{"compound": "Au3VNb3", "space_group": "P-6m2", "method": "PBEsol", "remark": "not the ground state", "atomic volume [Å³/atom]": 17.1}